Simulation summary

r²SCAN gives AgNiSe$_3$ [C2/m] a Pugh ratio (K/G) of 2.99, a compressional wave velocity of 3.96 km/s, a shear-wave speed c$_s$ of 1.91 km/s, an average elastic wave velocity v$_m$ of 2.14 km/s, a θ$_D$ of 234 K and an amorphous limit of the lattice thermal conductivity of 0.58 W/(m K).
r2SCAN+rVV10 predicts that C$_{12}$H$_{18}$Cl$_2$N$_2$O$_2$ [P$\bar{1}$] has a Pugh ratio (K/G) of 2.41, a compressional wave velocity of 3.92 km/s, a shear-wave speed c$_s$ of 2.03 km/s, an average elastic wave velocity v$_m$ of 2.27 km/s, a θ$_D$ of 321 K and an amorphous limit of the lattice thermal conductivity of 1.0 W/(m K).
r²SCAN gives CrFe$_2$ [P$\bar{3}$m1] (remark: metallic, and in good metals electrons carry most of the heat) a Pugh ratio (K/G) of 1.94, a compressional wave velocity of 6.39 km/s, a shear-wave speed c$_s$ of 3.53 km/s, an average elastic wave velocity v$_m$ of 3.94 km/s, a θ$_D$ of 520 K and an amorphous limit of the lattice thermal conductivity of 1.5 W/(m K).
r2SCAN+rVV10 predicts that C$_{10}$H$_{16}$Cu$_3$N$_{10}$Zn [P$\bar{1}$] has a Pugh ratio (K/G) of 2.53, a compressional wave velocity of 3.86 km/s, a shear-wave speed c$_s$ of 1.96 km/s, an average elastic wave velocity v$_m$ of 2.20 km/s, a θ$_D$ of 301 K and an amorphous limit of the lattice thermal conductivity of 0.92 W/(m K).
r²SCAN gives Al$_3$Pd$_4$Y$_2$Zn [P$\bar{4}$m2] (remark: metallic, and in good metals electrons carry most of the heat) a Pugh ratio (K/G) of 8.66, a compressional wave velocity of 4.14 km/s, a shear-wave speed c$_s$ of 1.31 km/s, an average elastic wave velocity v$_m$ of 1.49 km/s, a θ$_D$ of 168 K and an amorphous limit of the lattice thermal conductivity of 0.54 W/(m K).
r²SCAN gives Cu$_2$IrSr [R$\bar{3}$m] (remark: metallic, and in good metals electrons carry most of the heat) a Pugh ratio (K/G) of 2.66, a compressional wave velocity of 3.85 km/s, a shear-wave speed c$_s$ of 1.93 km/s, an average elastic wave velocity v$_m$ of 2.16 km/s, a θ$_D$ of 237 K and an amorphous limit of the lattice thermal conductivity of 0.58 W/(m K).
r²SCAN predicts that NdO$_9$Ta$_3$ [P2$_1$/m] has a Pugh ratio (K/G) of 1.57, a compressional wave velocity of 5.73 km/s, a shear-wave speed c$_s$ of 3.36 km/s, an average elastic wave velocity v$_m$ of 3.73 km/s, a θ$_D$ of 473 K and an amorphous limit of the lattice thermal conductivity of 1.3 W/(m K).
r²SCAN predicts that Ag$_2$Ga$_2$Mg$_2$Sr [R$\bar{3}$m] (remark: metallic, and in good metals electrons carry most of the heat) has a Pugh ratio (K/G) of 1.98, a compressional wave velocity of 3.81 km/s, a shear-wave speed c$_s$ of 2.09 km/s, an average elastic wave velocity v$_m$ of 2.33 km/s, a θ$_D$ of 247 K and an amorphous limit of the lattice thermal conductivity of 0.56 W/(m K).